Calculated properties

At the r²SCAN level, As12CsSc18Te9 [P-62m, hexagonal] shows a compression modulus of 35 GPa.

According to GGA-PBEsol, NaSTl [P3m1, trigonal] has a compression modulus of 17 GPa.

At the r²SCAN level, AgLa2Ni3Sn4 [P-4m2, tetragonal] shows a compression modulus of 96 GPa.

According to r²SCAN, BiCo6Y12 [Im-3, cubic] has a compression modulus of 55 GPa.

According to r2SCAN+D4, Sb3Se2Te [P-3m1, trigonal] has a compression modulus of 32 GPa.

According to r2SCAN+rVV10, Cs2N4O14U [P21/c, monoclinic] has a compression modulus of 22 GPa.

According to r²SCAN, HfTiCo2Ir2Al2 [P-4m2] has a compression modulus of 202 GPa.

According to r²SCAN, Mg3Rh4Ta [Pmmm, orthorhombic] has a compression modulus of 147 GPa.

At the r²SCAN level, La6O12W [R-3, rhombohedral] shows a compression modulus of 131 GPa.

At the r²SCAN level, AgAu2Ga [P4/mmm, tetragonal] shows a compression modulus of 116 GPa.

According to r²SCAN, BaAu2GaSi [P4/nmm] has a compression modulus of 79 GPa.

According to r²SCAN, GePdRh [Pnma, orthorhombic] has a compression modulus of 178 GPa.

According to MACE-MPA-0 (machine-learned potential), AsSb3Sc4 [Cmmm, orthorhombic] has a compression modulus of 70 GPa.

According to r2SCAN+U, Cu2Mo4O16Sr3 [P-1, triclinic] has a compression modulus of 38 GPa.

At the r²SCAN level, FeN2Zr4 [Cmcm, orthorhombic] shows a compression modulus of 174 GPa.

According to HSE06, MoPt2 [I4/mmm] has a compression modulus of 286 GPa.

According to PET-OMat-S (machine-learned potential), AlTa2V3 [P4/mmm, tetragonal] has a compression modulus of 161 GPa.

According to r²SCAN, C8Mo2Nb7 [C2/m, monoclinic] has a compression modulus of 261 GPa.

At the r²SCAN level, L21 AlCu2Zn [Fm-3m, cubic] shows a compression modulus of 137 GPa.

According to r²SCAN, Pd6SbSn2 [P-62m, hexagonal] has a compression modulus of 139 GPa.

According to r²SCAN, GaRu2Zr [Fm-3m, cubic] has a compression modulus of 205 GPa.

According to r²SCAN, AlBiGeO5 [Pbam, orthorhombic] has a compression modulus of 178 GPa.

At the PET-OMat-S (machine-learned potential) level, Ag2SiS2Te [Imm2] shows a compression modulus of 48 GPa.

According to MACE-MPA-0 (machine-learned potential), Ge4Ni3Zr [Pm, monoclinic] has a compression modulus of 108 GPa.